Computed values

| compound | symmetry | method | remark | ratio of bulk modulus to shear modulus | longitudinal acoustic velocity [km/s] | shear wave velocity [km/s] | average speed of sound [km/s] | ΘD [K] | lower limit of lattice thermal conductivity [W/mK] |
|---|---|---|---|---|---|---|---|---|---|
| Y2Rh2Ga | Immm | r²SCAN | metallic, and in good metals electrons carry most of the heat | 3.34 | 4.60 | 2.13 | 2.40 | 263 | 0.67 |
| La2Pt3Ga6 | P-62m | r²SCAN | metallic, and in good metals electrons carry most of the heat | 3.79 | 3.78 | 1.67 | 1.88 | 206 | 0.54 |
| MgZn(SO4)2 | P21/c | r²SCAN | - | 1.74 | 6.28 | 3.58 | 3.98 | 526 | 1.5 |
| YScRuIr | F-43m | r²SCAN | metallic, and in good metals electrons carry most of the heat | 2.23 | 4.89 | 2.59 | 2.90 | 329 | 0.82 |
| wülfingite (Zn(OH)2) | - | r²SCAN | - | 2.58 | 4.58 | 2.32 | 2.60 | 354 | 1.1 |